Q: What does AM05 give for ordered Hf0.25Zr0.75SeH2 in R3m?
A: The ΔE_mix vs. R3m HfSeH2 and R3m ZrSeH2 is -0.313 meV/atom.